Computed values

UGeS (P4/nmm) by r²SCAN → calculated band gap with spin-orbit coupling 0.00 eV
Mg2O3V (P-3m1, trigonal), evaluated at temperature T = 600 K by r2SCAN+U → frequency below which heat is carried in 100 nm grains (50%) 220 cm-1, frequency below which heat is carried in 100 nm grains (90%) 382 cm-1
CdMgPd3Si (R3m, rhombohedral), +0.8% [1-100] uniaxial strain by vdW-DF3-opt2 → volume 16.3 Å³ per atom
Nb2TaV (P4/mmm, tetragonal) by r²SCAN → density 10.1 g/cm³
Mn8ZnZr3 (P3m1, trigonal) by r²SCAN → elastic constant (C11) 169 GPa, elastic constant (C12) 31.2 GPa, elastic constant (C13) 28.8 GPa, elastic constant (C33) 181 GPa, elastic constant (C44) 46.0 GPa, elastic constant (C14) 2.5 GPa
CuRhS2 (R3m, rhombohedral) by r2SCAN shifted to the HSE06 gap → calculated onset above band gap 0.59 eV, onset of direct absorption at 10 per μm 1.78 eV, direct absorption at 589 nm 51 per μm, efficiency of an ideal solar cell 0.5 μm thick by direct absorption 16.4 %
Ru4ThY3 (R-3m, rhombohedral) by r²SCAN → energy of formation -0.40 eV per atom
NaCl-type praseodymium phosphide by HSE → undoped Seebeck coefficient (300 K) -3 μV/K, undoped Seebeck coefficient (600 K) -6 μV/K, undoped Seebeck coefficient (900 K) -8 μV/K